Simulation summary

DFT (r2SCAN) run on hexagonal chromium diarsenide (P6₃/mmc) finished: volume = 17 Å³ per atom